DFT results

Crystal  Space group  Functional  Remark  Result
HfTiWN3  P3m1  LDA  -  cell volume V (Z = 1) 60.10 Å³
InAl2BP4  Pm  PET-OMat-S (machine-learned potential)  -  cell volume V 311.9 Å³; number of atoms in the cell 16
Nb₂TaVO₈  Cmm2  PBEsol  not the ground state  cell volume V (24 atoms) 271.2 Å³
Y₂O₂Se  P6₃/mmc  r2SCAN+rVV10  -  cell volume V 171.9 Å³; number of atoms in the cell 10
C₁₀H₄F₂O₂S  Pnma  rVV10  -  cell volume V 838.0 Å³; number of formula units Z 4
ZnIn₂Se₄  P4̄2m  r2SCAN+rVV10  -  cell volume V 187.7 Å³; number of atoms in the cell 7
Cs₄AsI  I4₁/amd  r2SCAN+rVV10  -  cell volume V 1332 Å³; number of formula units Z 4; volume per atom 55.48 Å³
RbSm2CuSe4  Cmcm  PBE  -  cell volume V 893.1 Å³; number of formula units Z 4
CaSnTe2  P1  optB88-vdW  -  cell volume V (Z = 1) 134.4 Å³
Cr₂Mn₃In  P4/mmm  PBEsol  -  cell volume V 73.14 Å³; number of atoms in the cell 6
LiCuF2  R-3m  PBEsol+U  -  cell volume V (hexagonal axes) 127.4 Å³; number of formula units Z 3; volume per atom 10.61 Å³
SrGe₅Te₆  C2/m  rev-vdW-DF2  -  cell volume V 709.0 Å³; number of formula units Z 2; volume per atom 29.54 Å³
ordered In₀.₂₅Ga₀.₇₅Sb₀.₂₅As₀.₇₅  Pmm2  PET-OMat-S (machine-learned potential)  -  cell volume V (8 atoms) 214.2 Å³
SbSe₂  C2/m  rev-vdW-DF2  -  cell volume V 652.1 Å³; number of atoms in the cell 24
TaVRu₂  P4/mmm  PBEsol  -  cell volume V 57.37 Å³; number of formula units Z 1; volume per atom 14.34 Å³
HfTi₂NiPd₃As₄  Pm  r2SCAN  -  cell volume V (11 atoms) 181.4 Å³; volume per atom 16.49 Å³